First-principles data

compound, symmetry, functional, result
carborundum (SiC), P3m1, DFT-PBE, volume of the unit cell 86.44 Å³; number of formula units Z 4
WMoO6, Fm-3m, TPSS, unit-cell volume 449.7 Å³; number of atoms in the cell 32
N4TaV3, R-3m, DFT (LDA), unit cell volume (hexagonal axes) 212.3 Å³; number of formula units Z 3; volume per atom 8.847 Å³
GaNaO8W2, P-3m1, MS0, volume of the conventional unit cell 174.5 Å³; number of atoms in the cell 12; volume per atom 14.54 Å³
CuInSe3Zn, Cm, DFT (r2SCAN), unit cell volume (Z = 2) 287.4 Å³; volume per atom 23.95 Å³
AgPtSr6, R-3, MACE-MPA-0 (machine-learned potential), "unit cell volume (hexagonal axes, 24 atoms) 1077 Å³; volume per atom 44.86 Å³"
perovskite CeFeO3, -, r2SCAN+U, cell volume 239.4 Å³; number of formula units Z 4
gadolinium scandium oxide (GdScO3), Pmm2, DFT-PBE, unit cell volume 72.47 Å³; number of formula units Z 1; volume per atom 14.49 Å³
Pb2Pd3S2, Cmcm, DFT (r2SCAN), cell volume V (Z = 4) 593.6 Å³
PbRhS, P21/c, DFT-PBEsol, unit-cell volume (12 atoms) 233.1 Å³
CaLa7Zn2, Amm2, SevenNet-0 (machine-learned potential), cell volume 665.0 Å³; number of formula units Z 2; volume per atom 33.25 Å³
Nb2Ni, I4/mcm, SevenNet-0 (machine-learned potential), conventional cell volume 190.7 Å³; number of formula units Z 4
GeO2Zr2, Amm2, DFT (r2SCAN), unit-cell volume 430.8 Å³; number of atoms in the cell 30
IrPt3, Pm-3m, DFT (r2SCAN), unit-cell volume (4 atoms) 60.27 Å³
MgTe6Zn5, P3m1, PET-OMAD-S (machine-learned potential), unit cell volume (Z = 1) 346.0 Å³; volume per atom 28.83 Å³
BO3W, R-3c, hybrid DFT (HSE06), volume of the conventional unit cell (hexagonal axes) 300.3 Å³; number of formula units Z 6; volume per atom 10.01 Å³